Calculated properties

According to r2SCAN+SOC, Cu2MoTe4 (#121) has a r2SCAN gap with the coupling of 0.42 eV.